DFT results

[r2SCAN+rVV10 with HSE06 band edges] AlAs(110)/AlGaAs₂(100) [zincblende (110)], fit 3 (remark: this method missed its lab check): valence offset (film less substrate) = -0.30 eV, conduction offset (film less substrate) = -0.07 eV